Simulation summary

hexagonal Ba$_{3}$Sr$_{3}$Sb$_{2}$N$_{2}$ (P6$_{3}$/mmc), CB electrons / r2SCAN with spin–orbit coupling (remark: The undoped crystal's own electrons and holes change the coefficient by 10 μV/K or more up to 10¹⁸ per cm³ at 900 K, and the second set's often at heavier doping and lower temperature too. Those values hang on the gap, and on giving electrons and holes the same relaxation time. r2SCAN usually makes a gap too narrow. HSE06 gives these bands a gap of 1.25 eV) / S at carrier concentration 1e+18 cm⁻³ and T = 300 K: -464 μV K⁻¹ / S at carrier concentration 1e+19 cm⁻³ and T = 300 K: -271 μV K⁻¹ / S at carrier concentration 1e+20 cm⁻³ and T = 300 K: -117 μV K⁻¹ / S at carrier concentration 1e+21 cm⁻³ and T = 300 K: -36 μV K⁻¹
rhombohedral RbScO$_{2}$ (R$\bar{3}$m), CB electrons / r2SCAN with spin–orbit coupling / S at carrier concentration 1e+18 cm⁻³ and T = 300 K: -542 μV K⁻¹ / S at carrier concentration 1e+19 cm⁻³ and T = 300 K: -346 μV K⁻¹ / S at carrier concentration 1e+20 cm⁻³ and T = 300 K: -162 μV K⁻¹ / S at carrier concentration 1e+21 cm⁻³ and T = 300 K: -44 μV K⁻¹
Na2Si2O5 (P21/c), holes / HSE06 with spin–orbit coupling (remark: The holes are so heavy that they may hop rather than move in bands, which the calculation assumes) / S at carrier concentration 1e+18 cm⁻³ and T = 300 K: 794 μV K⁻¹ / S at carrier concentration 1e+19 cm⁻³ and T = 300 K: 595 μV K⁻¹ / S at carrier concentration 1e+20 cm⁻³ and T = 300 K: 396 μV K⁻¹ / S at carrier concentration 1e+21 cm⁻³ and T = 300 K: 194 μV K⁻¹
Ca3VN3 (Cmcm), holes / HSE06 with spin–orbit coupling / S at carrier concentration 1e+18 cm⁻³ and T = 300 K: 749 μV K⁻¹ / S at carrier concentration 1e+19 cm⁻³ and T = 300 K: 551 μV K⁻¹ / S at carrier concentration 1e+20 cm⁻³ and T = 300 K: 351 μV K⁻¹ / S at carrier concentration 1e+21 cm⁻³ and T = 300 K: 144 μV K⁻¹
trigonal Sn$_{2}$Sb$_{2}$Te$_{5}$ (P$\bar{3}$m1), CB electrons / r2SCAN with spin–orbit coupling (remark: The undoped crystal's own electrons and holes change the coefficient by 10 μV/K or more up to 10¹⁸ per cm³ at 300 K, up to 10¹⁹ at 600 K and up to 10²⁰ at 900 K, and the second set's often at heavier doping and lower temperature too. Those values, of which some even have their sign reversed, hang on the gap, and on giving electrons and holes the same relaxation time. r2SCAN usually makes a gap too narrow. HSE06 gives these bands a gap of 0.15 eV) / S at carrier concentration 1e+18 cm⁻³ and T = 300 K: -90 μV K⁻¹ / S at carrier concentration 1e+19 cm⁻³ and T = 300 K: -159 μV K⁻¹ / S at carrier concentration 1e+20 cm⁻³ and T = 300 K: -60 μV K⁻¹ / S at carrier concentration 1e+21 cm⁻³ and T = 300 K: -50 μV K⁻¹
monoclinic RhBr$_{3}$ (rhodium tribromide) (C2/m), p-type transport / r2SCAN with spin–orbit coupling (remark: The undoped crystal's own electrons and holes change the coefficient by 10 μV/K or more up to 10¹⁸ per cm³ at 900 K, and the second set's often at heavier doping and lower temperature too. Those values hang on the gap, and on giving electrons and holes the same relaxation time. r2SCAN usually makes a gap too narrow. HSE06 gives these bands a gap of 2.49 eV) / S at carrier concentration 1e+18 cm⁻³ and T = 300 K: 663 μV K⁻¹ / S at carrier concentration 1e+19 cm⁻³ and T = 300 K: 466 μV K⁻¹ / S at carrier concentration 1e+20 cm⁻³ and T = 300 K: 279 μV K⁻¹ / S at carrier concentration 1e+21 cm⁻³ and T = 300 K: 124 μV K⁻¹
Ba2LaNbO6 (C2/m), holes / r2SCAN with spin–orbit coupling / S at carrier concentration 1e+18 cm⁻³ and T = 300 K: 756 μV K⁻¹ / S at carrier concentration 1e+19 cm⁻³ and T = 300 K: 558 μV K⁻¹ / S at carrier concentration 1e+20 cm⁻³ and T = 300 K: 360 μV K⁻¹ / S at carrier concentration 1e+21 cm⁻³ and T = 300 K: 168 μV K⁻¹
B20 PtAl, CB electrons / HSE06 with spin–orbit coupling / S at carrier concentration 1e+18 cm⁻³ and T = 300 K: 17 μV K⁻¹ / S at carrier concentration 1e+19 cm⁻³ and T = 300 K: 17 μV K⁻¹ / S at carrier concentration 1e+20 cm⁻³ and T = 300 K: 15 μV K⁻¹ / S at carrier concentration 1e+21 cm⁻³ and T = 300 K: 1 μV K⁻¹
KAu(SO4)2 (C2/c), holes / r2SCAN with spin–orbit coupling (remark: The holes are so heavy that they may hop rather than move in bands, which the calculation assumes) / S at carrier concentration 1e+18 cm⁻³ and T = 300 K: 734 μV K⁻¹ / S at carrier concentration 1e+19 cm⁻³ and T = 300 K: 536 μV K⁻¹ / S at carrier concentration 1e+20 cm⁻³ and T = 300 K: 339 μV K⁻¹ / S at carrier concentration 1e+21 cm⁻³ and T = 300 K: 151 μV K⁻¹
tetragonal MgCdZn$_{2}$Se$_{4}$ (I$\bar{4}$2m), p-type transport / r2SCAN with spin–orbit coupling / S at carrier concentration 1e+18 cm⁻³ and T = 300 K: 522 μV K⁻¹ / S at carrier concentration 1e+19 cm⁻³ and T = 300 K: 329 μV K⁻¹ / S at carrier concentration 1e+20 cm⁻³ and T = 300 K: 157 μV K⁻¹ / S at carrier concentration 1e+21 cm⁻³ and T = 300 K: 54 μV K⁻¹
TlSe-type thallium monosulfide, p-type transport / HSE06 with spin–orbit coupling / S at carrier concentration 1e+18 cm⁻³ and T = 300 K: 410 μV K⁻¹ / S at carrier concentration 1e+19 cm⁻³ and T = 300 K: 219 μV K⁻¹ / S at carrier concentration 1e+20 cm⁻³ and T = 300 K: 71 μV K⁻¹
orthorhombic LaTe$_{2}$ (lanthanum ditelluride) (Pma2), CB electrons / r2SCAN with spin–orbit coupling (remark: The undoped crystal's own electrons and holes change the coefficient by 10 μV/K or more up to 10²⁰ per cm³ at 300 K, up to 10²⁰ at 600 K and up to 10²¹ at 900 K, and the second set's often at heavier doping and lower temperature too. Those values, of which some even have their sign reversed, hang on the overlap, and on giving electrons and holes the same relaxation time. r2SCAN can close a real gap. HSE06 gives these bands no gap) / S at carrier concentration 1e+18 cm⁻³ and T = 300 K: 76 μV K⁻¹ / S at carrier concentration 1e+19 cm⁻³ and T = 300 K: 72 μV K⁻¹ / S at carrier concentration 1e+20 cm⁻³ and T = 300 K: 11 μV K⁻¹ / S at carrier concentration 1e+21 cm⁻³ and T = 300 K: -37 μV K⁻¹
rhombohedral Y$_{2}$AgF$_{7}$ (R$\bar{3}$m), CB electrons / HSE06 with spin–orbit coupling / S at carrier concentration 1e+18 cm⁻³ and T = 300 K: -480 μV K⁻¹ / S at carrier concentration 1e+19 cm⁻³ and T = 300 K: -285 μV K⁻¹ / S at carrier concentration 1e+20 cm⁻³ and T = 300 K: -117 μV K⁻¹ / S at carrier concentration 1e+21 cm⁻³ and T = 300 K: -19 μV K⁻¹
rhombohedral ordered MgSe$_{0.75}$S$_{0.25}$ (R3m), CB electrons / HSE06 with spin–orbit coupling / S at carrier concentration 1e+18 cm⁻³ and T = 300 K: -303 μV K⁻¹ / S at carrier concentration 1e+19 cm⁻³ and T = 300 K: -127 μV K⁻¹ / S at carrier concentration 1e+20 cm⁻³ and T = 300 K: -34 μV K⁻¹
alpha-cristobalite GeO2 (P41212), holes / r2SCAN with spin–orbit coupling / S at carrier concentration 1e+18 cm⁻³ and T = 300 K: 641 μV K⁻¹ / S at carrier concentration 1e+19 cm⁻³ and T = 300 K: 443 μV K⁻¹ / S at carrier concentration 1e+20 cm⁻³ and T = 300 K: 253 μV K⁻¹ / S at carrier concentration 1e+21 cm⁻³ and T = 300 K: 118 μV K⁻¹
orthorhombic HfPtSi (Pnma), CB electrons / HSE06 with spin–orbit coupling / S at carrier concentration 1e+18 cm⁻³ and T = 300 K: -11 μV K⁻¹ / S at carrier concentration 1e+19 cm⁻³ and T = 300 K: -12 μV K⁻¹ / S at carrier concentration 1e+20 cm⁻³ and T = 300 K: -28 μV K⁻¹ / S at carrier concentration 1e+21 cm⁻³ and T = 300 K: -20 μV K⁻¹
orthorhombic ScSnSe$_{3}$ (Cmc2$_{1}$), p-type transport / r2SCAN with spin–orbit coupling (remark: The undoped crystal's own electrons and holes change the coefficient by 10 μV/K or more up to 10²¹ per cm³ at 300 K, up to 10²¹ at 600 K and up to 10²¹ at 900 K, and the second set's often at heavier doping and lower temperature too. Those values, of which some even have their sign reversed, hang on the overlap, and on giving electrons and holes the same relaxation time. r2SCAN can close a real gap. HSE06 gives these bands no gap) / S at carrier concentration 1e+18 cm⁻³ and T = 300 K: 2 μV K⁻¹ / S at carrier concentration 1e+19 cm⁻³ and T = 300 K: 2 μV K⁻¹ / S at carrier concentration 1e+20 cm⁻³ and T = 300 K: 1 μV K⁻¹ / S at carrier concentration 1e+21 cm⁻³ and T = 300 K: -1 μV K⁻¹
triclinic Cu$_{2}$ZnSnSeS$_{3}$ (P1), CB electrons / r2SCAN with spin–orbit coupling (remark: The undoped crystal's own electrons and holes change the coefficient by 10 μV/K or more up to 10¹⁸ per cm³ at 600 K and up to 10¹⁹ at 900 K, and the second set's often at heavier doping and lower temperature too. Those values hang on the gap, and on giving electrons and holes the same relaxation time. r2SCAN usually makes a gap too narrow. HSE06 gives these bands a gap of 1.16 eV) / S at carrier concentration 1e+18 cm⁻³ and T = 300 K: -214 μV K⁻¹ / S at carrier concentration 1e+19 cm⁻³ and T = 300 K: -77 μV K⁻¹ / S at carrier concentration 1e+20 cm⁻³ and T = 300 K: -48 μV K⁻¹
alpha-KHF2 (I4/mcm), holes / r2SCAN with spin–orbit coupling (remark: The holes are so heavy that they may hop rather than move in bands, which the calculation assumes) / S at carrier concentration 1e+18 cm⁻³ and T = 300 K: 825 μV K⁻¹ / S at carrier concentration 1e+19 cm⁻³ and T = 300 K: 627 μV K⁻¹ / S at carrier concentration 1e+20 cm⁻³ and T = 300 K: 430 μV K⁻¹ / S at carrier concentration 1e+21 cm⁻³ and T = 300 K: 248 μV K⁻¹
monoclinic ZnBeSe$_{2}$ (Cm), CB electrons / r2SCAN with spin–orbit coupling / S at carrier concentration 1e+18 cm⁻³ and T = 300 K: -342 μV K⁻¹ / S at carrier concentration 1e+19 cm⁻³ and T = 300 K: -197 μV K⁻¹ / S at carrier concentration 1e+20 cm⁻³ and T = 300 K: -111 μV K⁻¹ / S at carrier concentration 1e+21 cm⁻³ and T = 300 K: -32 μV K⁻¹
monoclinic LaTiTaO$_{6}$ (C2), CB electrons / HSE06 with spin–orbit coupling (remark: The electrons are so heavy that they may hop rather than move in bands, which the calculation assumes) / S at carrier concentration 1e+18 cm⁻³ and T = 300 K: -725 μV K⁻¹ / S at carrier concentration 1e+19 cm⁻³ and T = 300 K: -527 μV K⁻¹ / S at carrier concentration 1e+20 cm⁻³ and T = 300 K: -330 μV K⁻¹ / S at carrier concentration 1e+21 cm⁻³ and T = 300 K: -142 μV K⁻¹
hexagonal PbTe (lead(II) telluride) (P6$_{3}$/mmc), p-type transport / HSE06 with spin–orbit coupling / S at carrier concentration 1e+19 cm⁻³ and T = 300 K: 25 μV K⁻¹ / S at carrier concentration 1e+20 cm⁻³ and T = 300 K: 85 μV K⁻¹ / S at carrier concentration 1e+21 cm⁻³ and T = 300 K: 63 μV K⁻¹
triclinic ordered Hf$_{0.5}$Ti$_{0.5}$O$_{2}$ (P$\bar{1}$), p-type transport / r2SCAN with spin–orbit coupling / S at carrier concentration 1e+18 cm⁻³ and T = 300 K: 672 μV K⁻¹ / S at carrier concentration 1e+19 cm⁻³ and T = 300 K: 475 μV K⁻¹ / S at carrier concentration 1e+20 cm⁻³ and T = 300 K: 284 μV K⁻¹ / S at carrier concentration 1e+21 cm⁻³ and T = 300 K: 131 μV K⁻¹
monoclinic Ba$_{5}$SrS$_{6}$ (C2/m), p-type transport / r2SCAN with spin–orbit coupling / S at carrier concentration 1e+18 cm⁻³ and T = 300 K: 606 μV K⁻¹ / S at carrier concentration 1e+19 cm⁻³ and T = 300 K: 410 μV K⁻¹ / S at carrier concentration 1e+20 cm⁻³ and T = 300 K: 232 μV K⁻¹ / S at carrier concentration 1e+21 cm⁻³ and T = 300 K: 112 μV K⁻¹